[r²SCAN shifted to the HSE06 gap] Ac₂RuO₅ (#87): calculated offset of the absorption onset above the band gap = 0.16 eV, direct-transition absorption onset at α = 10 × 10⁴ cm⁻¹ = 3.08 eV, absorption coefficient at 589 nm from direct transitions = 0.00 per μm, limiting efficiency of a 0.5-micrometre-thick solar cell based on the direct absorption spectrum = 11.0 %
[HSE06] Ge3N4 (P31c), +2.4% uniaxial strain along [11-20], other dimensions held: calculated band gap Eg = 3.46 eV
[r2SCAN] YNi4P3 (P4/mmm): interband part of Im ε(ω) at a photon energy of 0.5 eV = 42, interband part of Im ε(ω) at a photon energy of 0.75 eV = 22, interband part of Im ε(ω) at a photon energy of 1 eV = 16, interband part of Im ε(ω) at a photon energy of 1.25 eV = 15, interband part of Im ε(ω) at a photon energy of 1.5 eV = 15, interband part of Im ε(ω) at a photon energy of 2 eV = 14
[r2SCAN] CaTeO4 (P2/c): C44 = 55.7 GPa, C55 = 66.2 GPa, C66 = 58.2 GPa, C15 = 6.8 GPa, C25 = -27.6 GPa, C35 = 33.9 GPa
[LDA] Sn2ZrF8 (C2/m) (remark: doubtful: it includes the strain energy of another functional's geometry): enthalpy of formation = -3.09 eV per atom
[PBEsol] GaAl₂BN₄ (#156): electron effective mass = 0.32 m_e
[r2SCAN] Rh₃CuNi₄ (#123) (remark: without LO-TO splitting): highest optical phonon frequency at Γ = 272 1/cm
[N12-SX] (0001) Sr₃CoC₃N₃ surface (#176), film 10.7 angstroms in thickness: calculated band gap Eg = 0.72 eV
[r2SCAN] FeCo2Ga4 (I4/mmm): ε″(633 nm) = 16
[r²SCAN+rVV10] C₁₈H₁₆N₂ (#14): average Bader volume per C atom = 10.5 Å³, average Bader volume per H atom = 6.5 Å³, average Bader volume per N atom = 11.3 Å³
[r2SCAN] La₂Ir₄ZnGa₃ (#115): density of states at the Fermi level = 0.39 per eV per atom
[r²SCAN+rVV10] Sn₅TeSe₄ (#12): L* value = 85, CIELAB red-green coordinate a* = -3, yellowness (b*) = 0.00, colour coordinate C* (CIELAB) = 3